Simulation summary

compound	symmetry	method	result
palladium selenide (Pd$_{22}$Se$_{3}$)	C222	r2SCAN meta-GGA	cell volume 1649 Å³; number of atoms in the cell 100; volume per atom 16.49 Å³
tungsten molybdenum oxide (W$_{2}$MoO$_{6}$)	P$\bar{3}$1m	HSE06 hybrid DFT	volume of the conventional unit cell 95.48 Å³; number of formula units Z 1; volume per atom 10.61 Å³